- LiCaAlN₂ in P2₁/c: r2SCAN+rVV10 mean atomic volume 11 Å³ per atom
- KCdSb in P63/mmc: r2SCAN+rVV10 mean atomic volume 33 Å³ per atom